Calculated properties

compound	symmetry	case	method	result
LaTiSb2(100) surface	No. 129	12.7 Å film	r²SCAN	mean nearest-neighbour distance 2.926 Å; height difference between the highest and lowest nuclei in the film 10.95 Å; separation of the closest pair of atoms 2.665 Å
SrMgAg5	I-4m2	+1.5% uniaxial strain along [001], other dimensions held	r²SCAN	mean nearest-neighbour distance 2.853 Å; minimum first-shell coordination distance d_min of Sr 3.146 Å; d_max from Sr to its first coordination shell 3.422 Å
Cs2AuAlH6	No. 8	on the lattice of Cs2AuGaH6	GGA-PBEsol	mean nearest-neighbour distance 1.879 Å; mean bond length between the Al site and its 4 nearest neighbours 1.642 Å
BaPdAs2	No. 63	on the lattice of BaPdSb2	GGA-PBEsol	mean nearest-neighbour distance 2.915 Å; average distance from the As site to the atoms in its nearest-neighbour shell 2.732 Å